DFT results

| Crystal | Space group | System | Method | Remark | Result |
|---|---|---|---|---|---|
| Rb4CaU3S12 (rubidium calcium uranium sulfide) | Im-3m | - | r²SCAN+rVV10 | - | electron occupation of the 4p subshell per rubidium atom 6.0; band center ε_4p − E_VBM of occupied Rb states -10.19 eV; electron occupation of the 6d subshell per uranium atom 3.0; electron occupation of the 5f subshell per uranium atom 2.8; band center ε_5f − E_VBM of occupied U states -1.65 eV; electron occupation of the 3p subshell per sulfur atom 4.5 |
| Bi2MgS4 | R-3m | - | r²SCAN+rVV10 | - | energy above the ground-state hull 48 meV atom⁻¹; atomization energy per atom 3.51 eV per atom; ρ_calc 5.69 g/cm³; ΔH_f (incl. SOC) -0.671 eV per atom |
| Ru-Rh compound RuRh2 | I4/mmm | - | r2SCAN | - | main component V_zz of the EFG tensor at Ru -1.04 ×10²¹ V/m²; asymmetry parameter η of the Ru EFG tensor 0.00; magnitude of e²qQ/h at the Ru site 11.5 MHz; highest Ru NQR frequency 3.46 MHz; main component V_zz of the EFG tensor at Rh 0.77 ×10²¹ V/m²; asymmetry parameter η of the Rh EFG tensor 0.00 |
| ScS(100) on top of monoclinic Al2O3(100) | - | - | r²SCAN+rVV10 | - | shortest interatomic distance across the interface 2.98 Å; interfacial dipole energy 0.15 eV |
| ZnFe4F12 (zinc iron fluoride) | C2/m | - | r²SCAN+U | - | 11 component of the elastic stiffness tensor in Voigt notation 95.1 GPa; 12 component of the elastic stiffness tensor in Voigt notation 30.5 GPa; 13 component of the elastic stiffness tensor in Voigt notation 59.3 GPa; 22 component of the elastic stiffness tensor in Voigt notation 143 GPa; 23 component of the elastic stiffness tensor in Voigt notation 34.9 GPa; 33 component of the elastic stiffness tensor in Voigt notation 138 GPa |
| Hf2RhAu | C2/m | - | r2SCAN | - | avg. Bader charge (Hf) 1.71 e; avg. Bader charge (Rh) -1.81 e; avg. Bader charge (Au) -1.60 e |
| orthorhombic BaNb2O6 | C2221 | hole transport | HSE06+SOC | The holes are so heavy that they may hop rather than move in bands, which the calculation assumes | Seebeck coefficient (1e+18 cm⁻³ doping, 600 K) 780 uV/K; Seebeck coefficient (1e+19 cm⁻³ doping, 600 K) 582 uV/K; Seebeck coefficient (1e+20 cm⁻³ doping, 600 K) 384 uV/K; Seebeck coefficient (1e+21 cm⁻³ doping, 600 K) 188 uV/K |
| Zr-Mn-Pt compound ZrMn4Pt15 | P4/mmm | - | r2SCAN | - | net spin moment 0.93 μB/atom |
| AuGaSe2 (gold gallium selenide) | P42/m | neutral missing selenium atom, relative to the pure elements, supercell of 32 atoms | HSE06 | doubtful: it includes the strain energy of another functional's geometry | formation energy E_f 1.78 eV |
| Ag-Ga compound Ag2Ga3 | Fdd2 | - | r2SCAN | - | resistivity–mean free path product along the worst axis 13.8 ×10⁻¹⁶ Ω m² |
| BaCa2O2S2Sr | P3m1 | fixed BaSrCd2O2S2 cell | LC-ωPBE | - | theoretical lowest direct bandgap 9.784 eV |
| Cu-Ag-Au compound CuAg12Au3 | P4/mmm | - | r2SCAN | - | avg. Im ε_inter for λ from 800 to 2500 nm 13 |
| Sr2PbZrO6 | P21/c | - | r2SCAN | - | electron effective mass for density of states calculations 0.54 mₑ; effective density of states for electrons at T = 300 K 1e+19 per cm³; E_CB2 − E_CB1 0.00 eV; effective hole mass 2.9 mₑ; valence-band density-of-states effective mass 8.2 mₑ; effective density of states for holes at T = 300 K 5.9e+20 per cm³ |
| Ge3H3InO6 | R3m | - | PBEsol | - | formation energy per atom -1.02 eV per atom |
| BrClGdH | P-3m1 | - | r²SCAN+rVV10 | - | net spin moment 0.00 μB/atom |
| LaMn4P12 (lanthanum manganese phosphide) | Im-3 | - | r2SCAN | - | volume magnetization μ_0M 0.23 T; spin polarization of the density of states at the Fermi level -98 % |